stannite Cu2HgSiTe4 (space group I-42m), +2% biaxial strain in the (110) plane | HSE06 | volume per atom: 29.0 Å^3/atom
antiperovskite Yb<sub>3</sub>SnO (space group Pm-3m, cubic) | r2SCAN | ⟨q<sub>Bader</sub>⟩(Yb): 1.25 e | ⟨q<sub>Bader</sub>⟩(Sn): -2.24 e | ⟨q<sub>Bader</sub>⟩(O): -1.51 e